Calculated properties

r2SCAN+rVV10 shifted to the HSE06 gap gives Rb5AuCl4 [I4/mmm] a direct absorption edge (α = 1 μm⁻¹) of 3.36 eV, a theoretical absorption edge offset above E<sub>g</sub> of 0.00 eV, a direct absorption edge (α = 10 μm⁻¹) of 4.48 eV, a direct absorption coefficient at 589 nm of 0.00 per μm and a photovoltaic efficiency limit of a 0.5 μm film from direct optical transitions of 2.0 %.
r2SCAN shifted to the HSE06 gap gives orthorhombic Pb<sub>4</sub>MgTiNb<sub>2</sub>O<sub>12</sub> [Pmm2, No. 25] a direct absorption edge (α = 1 μm⁻¹) of 4.08 eV, a theoretical absorption edge offset above E<sub>g</sub> of 0.42 eV, a direct absorption edge (α = 10 μm⁻¹) of 4.51 eV, a direct absorption coefficient at 589 nm of 0.00 per μm and a photovoltaic efficiency limit of a 0.5 μm film from direct optical transitions of 0.1 %.
r2SCAN shifted to the HSE06 gap gives rhombohedral ZnTeF<sub>6</sub> [R-3, No. 148] a direct absorption edge (α = 1 μm⁻¹) of 5.38 eV, a theoretical absorption edge offset above E<sub>g</sub> of 0.48 eV, a direct absorption edge (α = 10 μm⁻¹) of 5.41 eV, a direct absorption coefficient at 589 nm of 0.00 per μm and a photovoltaic efficiency limit of a 0.5 μm film from direct optical transitions of 0.0 %.
r2SCAN shifted to the HSE06 gap predicts that monoclinic K<sub>2</sub>Hg<sub>2</sub>(SO<sub>3</sub>)Cl<sub>4</sub> [P2<sub>1</sub>/m, No. 11] has a direct absorption edge (α = 1 μm⁻¹) of 3.92 eV, a theoretical absorption edge offset above E<sub>g</sub> of 0.43 eV, a direct absorption edge (α = 10 μm⁻¹) of 4.04 eV, a direct absorption coefficient at 589 nm of 0.00 per μm and a photovoltaic efficiency limit of a 0.5 μm film from direct optical transitions of 0.1 %.
r2SCAN shifted to the HSE06 gap gives monoclinic K<sub>2</sub>Mg(NH<sub>2</sub>)<sub>4</sub> [P2<sub>1</sub>/c, No. 14] a direct absorption edge (α = 1 μm⁻¹) of 4.25 eV, a theoretical absorption edge offset above E<sub>g</sub> of 0.29 eV, a direct absorption edge (α = 10 μm⁻¹) of 6.05 eV, a direct absorption coefficient at 589 nm of 0.00 per μm and a photovoltaic efficiency limit of a 0.5 μm film from direct optical transitions of 0.0 %.
r2SCAN+rVV10 shifted to the HSE06 gap gives monoclinic NH<sub>4</sub>La(C<sub>2</sub>O<sub>4</sub>)<sub>2</sub> [P2<sub>1</sub>/c, No. 14] a direct absorption edge (α = 1 μm⁻¹) of 5.14 eV, a theoretical absorption edge offset above E<sub>g</sub> of 0.27 eV, a direct absorption edge (α = 10 μm⁻¹) of 6.10 eV, a direct absorption coefficient at 589 nm of 0.00 per μm and a photovoltaic efficiency limit of a 0.5 μm film from direct optical transitions of 0.0 %.
r2SCAN+rVV10 shifted to the HSE06 gap gives monoclinic ZnN<sub>2</sub>H<sub>4</sub>Te [P2<sub>1</sub>, No. 4] a direct absorption edge (α = 1 μm⁻¹) of 3.38 eV, a theoretical absorption edge offset above E<sub>g</sub> of 0.01 eV, a direct absorption edge (α = 10 μm⁻¹) of 4.16 eV, a direct absorption coefficient at 589 nm of 0.00 per μm and a photovoltaic efficiency limit of a 0.5 μm film from direct optical transitions of 1.7 %.
r2SCAN+rVV10 shifted to the HSE06 gap predicts that C10H12FNO3 [P21] has a direct absorption edge (α = 1 μm⁻¹) of 5.17 eV, a theoretical absorption edge offset above E<sub>g</sub> of 0.16 eV, a direct absorption edge (α = 10 μm⁻¹) of 5.25 eV, a direct absorption coefficient at 589 nm of 0.00 per μm and a photovoltaic efficiency limit of a 0.5 μm film from direct optical transitions of 0.0 %.